DFT results

- AuCd-type MoIr: G0W0 from r2SCAN lifetime of electrons at 2 eV by G0W0 10.7 fs, inelastic mean free path of electrons at 2 eV by G0W0 4.2 nm, inelastic mean free path of electrons at 5 eV by G0W0 1.7 nm, lifetime of holes at 2 eV by G0W0 7.2 fs, inelastic mean free path of holes at 2 eV by G0W0 2.7 nm